Calculated properties

Formula & Symmetry & Functional & Result \\
\hline
Sr2GaMoO6 & P21/c & HSE06 & sizes of the largest moments within atomic spheres (Mo) 0.51 μB \\
Li6V2OF11 & P1, triclinic & HSE06 & sizes of the largest moments within atomic spheres (V) 1.48 μB; sizes of the largest moments within atomic spheres (O) 0.12 μB \\
TiNb2Se2S4 & R3m, rhombohedral & HSE06 & sizes of the largest moments within atomic spheres (Nb) 0.50 μB \\
AgMnBr4 & C2/m, monoclinic & HSE06 & sizes of the largest moments within atomic spheres (Mn) 4.49 μB; sizes of the largest moments within atomic spheres (Ag) 0.28 μB; sizes of the largest moments within atomic spheres (Br) 0.21 μB \\